Calculated properties

NaTlSe2 in P-6m2
functional: MACE-MPA-0 (machine-learned potential)
Voigt–Reuss–Hill shear modulus: 7.40 GPa
Hill-averaged Young's modulus: 19.94 GPa
elastic tensor component C11: 29.74 GPa
elastic tensor component C12: 20.00 GPa
elastic tensor component C13: 12.36 GPa
elastic tensor component C33: 47.31 GPa

TaNbRh6 in P4/mmm
functional: PET-OMAD-S (machine-learned potential)
Voigt–Reuss–Hill shear modulus: 148.6 GPa
Hill-averaged Young's modulus: 374.1 GPa
elastic tensor component C11: 481.1 GPa
elastic tensor component C12: 109.6 GPa
elastic tensor component C13: 185.7 GPa
elastic tensor component C33: 402.4 GPa

InSb3STe5 in Pm
functional: MACE-MPA-0+D3(BJ) (machine-learned potential)
Voigt–Reuss–Hill shear modulus: 15.48 GPa
Hill-averaged Young's modulus: 39.71 GPa
Poisson's ratio (Voigt–Reuss–Hill average): 0.282

Hf2ZrVN4 in P3m1
functional: MACE-MPA-0 (machine-learned potential)
Voigt–Reuss–Hill shear modulus: 136.6 GPa
Hill-averaged Young's modulus: 345.0 GPa
elastic tensor component C11: 439.4 GPa
elastic tensor component C12: 141.7 GPa
elastic tensor component C13: 131.8 GPa
elastic tensor component C33: 493.9 GPa

MgAg2SiSe4 in I-42m
functional: optB88-vdW
Voigt–Reuss–Hill shear modulus: 11.72 GPa
Hill-averaged Young's modulus: 32.75 GPa
elastic tensor component C11: 61.52 GPa
elastic tensor component C12: 47.63 GPa

Mo2CrNbN4 in P-3m1
functional: MACE-MPA-0 (machine-learned potential)
Voigt–Reuss–Hill shear modulus: 171.7 GPa
Hill-averaged Young's modulus: 448.4 GPa
elastic tensor component C11: 607.0 GPa
elastic tensor component C12: 262.2 GPa
elastic tensor component C13: 252.7 GPa
elastic tensor component C33: 725.4 GPa

Pb7S3Se4 in R3m
functional: PET-OMAD-S (machine-learned potential)
Voigt–Reuss–Hill shear modulus: 23.60 GPa
Hill-averaged Young's modulus: 61.16 GPa
elastic tensor component C11: 80.68 GPa
elastic tensor component C12: 27.04 GPa
elastic tensor component C13: 42.24 GPa
elastic tensor component C33: 65.29 GPa

KInSiGeO6 in C2
functional: MACE-MPA-0 (machine-learned potential)
Voigt–Reuss–Hill shear modulus: 48.83 GPa
Hill-averaged Young's modulus: 123.8 GPa
frequency of the highest optical mode at Γ in the computed cell: 940.3 cm^-1
mixing energy relative to KInGe2O6 and KInSi2O6 in the C2/c structure: 4.036 meV atom⁻¹
Poisson's ratio (Voigt–Reuss–Hill average): 0.268
longitudinal acoustic velocity (polycrystalline average): 5.957 km/s

BaAs2Bi in C2/m
functional: PET-OMAD-S (machine-learned potential)
Voigt–Reuss–Hill shear modulus: 13.86 GPa
Hill-averaged Young's modulus: 35.92 GPa
Poisson's ratio (Voigt–Reuss–Hill average): 0.295
longitudinal acoustic velocity (polycrystalline average): 2.659 km/s
transverse sound velocity vt of the polycrystalline aggregate: 1.433 km/s
θD from elastic constants: 152.4 K

ZnTiPt6 in P4/mmm
functional: SevenNet-0 (machine-learned potential)
Voigt–Reuss–Hill shear modulus: 46.53 GPa
Hill-averaged Young's modulus: 130.0 GPa
elastic tensor component C11: 258.9 GPa
elastic tensor component C12: 185.0 GPa
elastic tensor component C13: 186.6 GPa
elastic tensor component C33: 249.6 GPa

Zn5CdTe5Se in Cm
functional: PET-MAD-S 1.6 (machine-learned potential)
Voigt–Reuss–Hill shear modulus: 21.91 GPa
Hill-averaged Young's modulus: 56.79 GPa
frequency of the highest optical mode at Γ in the computed cell: 194.1 cm^-1
mixing energy relative to Cd6Te5Se and Zn6Te5Se in the Cm structure: 11.76 meV atom⁻¹
Poisson's ratio (Voigt–Reuss–Hill average): 0.296
longitudinal acoustic velocity (polycrystalline average): 3.674 km/s

ZrTiS4 in C2/m
functional: rev-vdW-DF2
Voigt–Reuss–Hill shear modulus: 28.24 GPa
Hill-averaged Young's modulus: 68.46 GPa
Poisson's ratio (Voigt–Reuss–Hill average): 0.212

LiGaTe2 in R-3m
functional: PET-MAD-S 1.6 (machine-learned potential)
Voigt–Reuss–Hill shear modulus: 20.30 GPa
Hill-averaged Young's modulus: 51.27 GPa
elastic tensor component C11: 63.81 GPa
elastic tensor component C12: 34.29 GPa
elastic tensor component C13: 17.27 GPa
elastic tensor component C33: 61.07 GPa

HgPbF6 in P-3
functional: SevenNet-0 (machine-learned potential)
Voigt–Reuss–Hill shear modulus: 8.02 GPa
Hill-averaged Young's modulus: 19.12 GPa
elastic tensor component C11: 19.88 GPa
elastic tensor component C12: 0.19 GPa
elastic tensor component C13: 8.75 GPa
elastic tensor component C33: 21.38 GPa

BaSr2O3 in Cmcm
functional: MACE-MPA-0 (machine-learned potential)
Voigt–Reuss–Hill shear modulus: 35.92 GPa
Hill-averaged Young's modulus: 92.05 GPa
frequency of the highest optical mode at Γ in the computed cell: 417.0 cm^-1
mixing energy relative to BaO and SrO in the P63/mmc structure: 19.06 meV atom⁻¹
Poisson's ratio (Voigt–Reuss–Hill average): 0.281
longitudinal acoustic velocity (polycrystalline average): 4.737 km/s

TaTi4W5 in P4/mmm
functional: EAM (force field)
Voigt–Reuss–Hill shear modulus: 99.83 GPa
Hill-averaged Young's modulus: 261.6 GPa
elastic tensor component C11: 326.8 GPa
elastic tensor component C12: 182.4 GPa
elastic tensor component C13: 180.9 GPa
elastic tensor component C33: 323.9 GPa

Np2Rh2Zn in P4/mbm
functional: PET-OMat-S (machine-learned potential)
Voigt–Reuss–Hill shear modulus: 24.23 GPa
Hill-averaged Young's modulus: 67.69 GPa
elastic tensor component C11: 133.7 GPa
elastic tensor component C12: 87.42 GPa
elastic tensor component C13: 100.6 GPa
elastic tensor component C33: 141.7 GPa

Ag2GeSe2Te in Imm2
functional: PET-OMAD-S (machine-learned potential)
Voigt–Reuss–Hill shear modulus: 11.77 GPa
Hill-averaged Young's modulus: 32.76 GPa
Poisson's ratio (Voigt–Reuss–Hill average): 0.391
longitudinal acoustic velocity (polycrystalline average): 3.336 km/s
transverse sound velocity vt of the polycrystalline aggregate: 1.409 km/s
θD from elastic constants: 158.5 K

Ba4TeSe3 in R-3m
functional: SevenNet-l3i5 (machine-learned potential)
Voigt–Reuss–Hill shear modulus: 14.10 GPa
Hill-averaged Young's modulus: 36.85 GPa
elastic tensor component C11: 51.71 GPa
elastic tensor component C12: 21.56 GPa
elastic tensor component C13: 24.34 GPa
elastic tensor component C33: 42.84 GPa

K2LiIrBr6 in P-3m1
functional: PET-OMat-S (machine-learned potential)
Voigt–Reuss–Hill shear modulus: 8.68 GPa
Hill-averaged Young's modulus: 20.77 GPa
elastic tensor component C11: 20.30 GPa
elastic tensor component C12: 7.17 GPa
elastic tensor component C13: 5.05 GPa
elastic tensor component C33: 27.82 GPa

Y2Pt3RhAl2 in P3m1
functional: PET-OMat-S (machine-learned potential)
Voigt–Reuss–Hill shear modulus: 46.04 GPa
Hill-averaged Young's modulus: 122.5 GPa
elastic tensor component C11: 195.7 GPa
elastic tensor component C12: 109.5 GPa
elastic tensor component C13: 79.04 GPa
elastic tensor component C33: 170.0 GPa

CsZnInF6 in P312
functional: DFT-PBEsol
Voigt–Reuss–Hill shear modulus: 11.77 GPa
Hill-averaged Young's modulus: 31.41 GPa
elastic tensor component C11: 62.97 GPa
elastic tensor component C12: 36.07 GPa
elastic tensor component C13: 18.74 GPa

La2C2N4ClF in Pm
functional: DFT-r2SCAN
Voigt–Reuss–Hill shear modulus: 33.87 GPa
Hill-averaged Young's modulus: 89.13 GPa
Poisson's ratio (Voigt–Reuss–Hill average): 0.316
longitudinal acoustic velocity (polycrystalline average): 5.298 km/s
transverse sound velocity vt of the polycrystalline aggregate: 2.749 km/s
θD from elastic constants: 369.2 K

Sr3Ca3PbS8 in R-3m
functional: DFT-PBEsol
Voigt–Reuss–Hill shear modulus: 29.56 GPa
Hill-averaged Young's modulus: 73.65 GPa
elastic tensor component C11: 84.33 GPa
elastic tensor component C12: 26.95 GPa
elastic tensor component C13: 32.28 GPa